Q: What does DFT (r2SCAN) give for Al3BC in P63/mmc?
A: The ρ is 2.85 g/cm3, the decomposition energy (negative if stable) is 7 meV atom⁻¹ and the energy of cohesion is 5.11 eV per atom.